SeO3 (P-421c), at 4 GPa by DD-RSH-CAM -> computed band gap 6.20 eV
CuInSnS4 (Imma), (110) surface by r²SCAN+rVV10 -> surface energy 0.63 J/m²
triclinic Ti7LiCs3O16 (No. 1), vanadium incorporated on the Li sublattice by r²SCAN with HSE06 band edges (remark: further charges may be stable) -> transition level above valence band (+1/0) 4.46 eV
Co7Ga3 (C2/m) by r²SCAN -> electrons per atom (filled shells, Co 3d) 7.8, band centre from the Fermi level (filled shells, Co 3d) -2.68 eV, electrons per atom (filled shells, Ga 4s) 1.2, band centre from the Fermi level (filled shells, Ga 4s) -7.82 eV, electrons per atom (filled shells, Ga 4p) 2.6, band centre from the Fermi level (filled shells, Ga 4p) -4.39 eV
cubic AlRh2Ti (No. 225) by PBEsol -> volume 13.8 Å³ per atom
rhombohedral NaBrF2 (No. 166), -3.6% biaxial strain in the (0001) plane by WC -> energy relative to the unstrained cell 6.176 meV/atom, mean in-plane stress, positive in tension -1.591 GPa
cubic Zn4Pd13La6 (No. 229) by r²SCAN -> highest phonon frequency 195 cm-1, mean phonon frequency 110 cm-1, Debye temperature of the mean phonon frequency 212 K, widest phonon gap 0 cm-1, zero point energy 20.5 meV/atom, isochoric specific heat at 298 K 0.225 J/(g K)
ScNiSi2 (Immm) by r²SCAN -> unscreened plasma energy of free electrons 3.77 eV, least unscreened plasma energy over polarisations 2.98 eV, lowest plasmon 18.12 eV, sunlight absorbed by an opaque piece 47 %, daylight through a 10 nm film 23 %, width of hyperbolic range 0.00 eV
Na2CoGeO4 (Pc) by r²SCAN+U -> bulk modulus 77 GPa
cubic Mn3LiRb4F12 (No. 229) by r²SCAN+U -> computed band gap 0.00 eV
melt-quenched amorphous In18.6Ge9.5Si8.4O63.6 by r²SCAN+rVV10 (remark: a learned potential made the glass; this method failed its lab check; its conductivities tend to be low) -> Allen-Feldman thermal conductivity (600 K) 0.691 W/(m K)
monoclinic ZnCdTeSe (No. 9) by r²SCAN and r²SCAN+rVV10 (remark: signs depend on the cell's orientation) -> electrons' part of the Pockels coefficient (r23) -3.32 pm/V, electrons' part of the Pockels coefficient (r13) 3.32 pm/V, electrons' part of the Pockels coefficient (r42) -3.35 pm/V, electrons' part of the Pockels coefficient (r51) 3.34 pm/V, electrons' part of the Pockels coefficient (r11) 0.39 pm/V, electrons' part of the Pockels coefficient (r31) 0.21 pm/V
rhombohedral Sn2Zn2S3Se (No. 160) by r²SCAN (remark: doubtful: it relaxed to a cell whose proportions differ from the given one's by over 8%) -> elastic constant C13 4.22 GPa, elastic constant C33 9.91 GPa, elastic constant C44 3.31 GPa, Poisson's ratio (Hill average) 0.285
titanium tin carbide MAX phase (No. 194) by r²SCAN -> states at Fermi level with spin-orbit coupling 0.44 per eV per atom
BiCu7O12 (Im-3) by r²SCAN -> nearest neighbours (Cu–O) 1.85 Å, nearest neighbours (Bi–O) 2.59 Å
hexagonal Hf4C2AsTe (No. 187) by PBEsol -> computed band gap 0.00 eV
Be2(BO3)(OH)·H2O (P1), at 300 K by r²SCAN+rVV10 -> median speed (heat carriers along the best direction) 3.9 km/s, median lifetime (heat carriers along the best direction) 3.0 ps
cubic FeRuTiSc (No. 216) by PBEsol -> formation energy -0.42 eV per atom
monoclinic Ti2VSe4Te2 (No. 12) by TPSS -> net magnetic moment 0.16 μB per atom
monoclinic hafnium(IV) nitride (No. 12) by HSE06 -> computed band gap 1.90 eV [expt.: Hf3N4 (cubic Th3P4 type, I-43d): band gap 1.8 eV (nearly direct; spectroscopy combined with theory, soft X-ray spectroscopy)]
BaCa3Ag2 (C2/m) by r²SCAN -> nearest neighbours (Ag–Ag) 3.00 Å, nearest neighbours (Ca–Ag) 3.08 Å, nearest neighbours (Ba–Ag) 3.39 Å
hexagonal Ag3Mg13 (No. 187) by r²SCAN -> mean Bader charge (Ag) -4.06 e
triclinic CdZn3Hg2Se6 (No. 1) by r²SCAN -> computed band gap 0.70 eV
triclinic TaSbF10 (No. 2), electrons in the conduction band by HSE06 + SOC -> Seebeck coefficient at 900 K (doping 1e+18 per cm³) -661 μV/K, Seebeck coefficient at 900 K (doping 1e+19 per cm³) -463 μV/K, Seebeck coefficient at 900 K (doping 1e+20 per cm³) -268 μV/K, Seebeck coefficient at 900 K (doping 1e+21 per cm³) -90 μV/K